wurtzite LiF in P63mc by r2SCANh => volume of the unit cell (4 atoms) 39.04 Å³
MnReI2Cl4 in C2 by r2SCAN+U => cell volume V (16 atoms) 485.8 Å³
vanadium cadmium bromide (V2CdBr6) in C2/m by rev-vdW-DF2 => unit cell volume 480.0 Å³, number of formula units Z 2
KMnH2F6 in P-1 by r2SCAN+rVV10 => cell volume (10 atoms) 123.0 Å³
CuAsTe2 in P-4m2 by DFT (PBEsol) => cell volume V 110.7 Å³, number of formula units Z 1
Li2TlMgSbSe4 in P63mc by r2SCAN+rVV10 => unit-cell volume (Z = 2) 430.6 Å³
zinc-blende GaAs in F-43m by bond-order (force field) => unit-cell volume (Z = 4) 181.7 Å³
magnesium nickel phosphide (Mg5Ni9P7) in P-6 by r2SCAN meta-GGA => cell volume 268.4 Å³, number of atoms in the cell 21, volume per atom 12.78 Å³